r2SCAN+rVV10 gives trigonal NaCa$_{3}$C$_{16}$Cl$_{3}$ (#156) a D$_{calc}$ of 2.17 g/cm3, a decomposition energy ΔE$_{d}$ (compound minus competing phases) of 125 meV/atom, a cohesive energy (E$_{coh}$) of 6.38 eV/atom and a DOS at the Fermi level of 0.32 per eV per atom.

HSE06 predicts that cubic NaEuRhH$_{6}$ (#216) has a computed E$_{g}$ (direct) of 1.49 eV.

r2SCAN+U gives AlRuVO5 (P2/c) an E$_{form}$ of -2.30 eV/atom.

r²SCAN predicts that the (041) surface of DyGaSn (Cmcm) has a surface formation energy of 0.72 J/m².